First-principles data

crystal	space group	method	unit cell volume [Å³]	number of atoms in the cell	volume per atom [Å³]
RhNbO4	Pbcn	r2SCANh	259.9	24	10.83